Computed values

rhombohedral Mg3Ga2O6 (space group #160), -0.8% equibiaxial strain in (0001) | GW (G₀W₀@HSE06) | calculated band gap: 5.21 eV
Pt7Co (space group I4/mmm), on the lattice of Rh7Co | PBEsol+DMFT | calculated band gap: 0.00 eV
trigonal VPt2SSe5 (space group #156), in the unit cell of TaPt2SSe5 | rVV10 | calculated band gap: 0.00 eV
KCr2F7 (space group Cmmm) | r2SCAN meta-GGA (remark: not the ground state; doubtful) | calculated band gap: 1.05 eV
triclinic Cs2RbV3F12 (space group #2) | HSE06 hybrid DFT | calculated band gap: 3.34 eV
monoclinic Ba8In8O19 (space group #8) | HSE06 hybrid DFT | calculated band gap: 2.51 eV
monoclinic Mo2B2O9 (space group #5) | HSE06 hybrid DFT | calculated band gap: 4.63 eV
orthorhombic Co6Sn5Al (space group #65), NM calculation | HSE06 hybrid DFT | calculated band gap: 0.00 eV
rhombohedral Ga7P2Bi3Sb2 (space group #160) | DFT-LDA | calculated band gap: 0.00 eV
rhombohedral Rh2Au2Zn3 (space group #166) | r2SCAN meta-GGA | calculated band gap: 0.00 eV
PtGa2Br8 (space group C2/m) | HSE06 hybrid DFT | calculated band gap: 3.27 eV
NbRh (space group P4/mmm) | DFT (PBEsol) | calculated band gap: 0.00 eV [experimental value: band gap = 0 eV (L1_0, a metal, no gap)]
KFeNpN3 (space group P-1) | HSE06 hybrid DFT | calculated band gap: 0.98 eV
monoclinic W3SeS5 (space group #9) | HSE06 hybrid DFT | calculated band gap: 1.54 eV
tetragonal GdCo2B2 (space group #139) | r2SCAN meta-GGA | calculated band gap: 0.00 eV
ZrNiGe (space group Pnma), (001) surface, 3.6 Å film | HSE06 hybrid DFT | calculated band gap: 0.00 eV
orthorhombic TlIrOsO6 (space group #74) | HSE06 hybrid DFT | calculated band gap: 0.00 eV
hexagonal YIr3B2 (space group #191) | WC | calculated band gap: 0.00 eV
TaAsO5 (space group P4/nmm), -3.6% uniaxial strain along [110] | DSH | calculated band gap: 7.03 eV
rhombohedral MgLa2TiO6 (space group #148) | r2SCAN meta-GGA | calculated band gap: 3.70 eV
K2Te4O9 (space group P21/c) | HSE06 hybrid DFT | calculated band gap: 4.19 eV
cubic Zr3Al2N (space group #213) | r2SCAN meta-GGA | calculated band gap: 0.00 eV
orthorhombic TiMo2Sn (space group #40) | r2SCAN meta-GGA | calculated band gap: 0.00 eV
NbHfPt2Te8 (space group C2/m) | HSE06 hybrid DFT | calculated band gap: 0.00 eV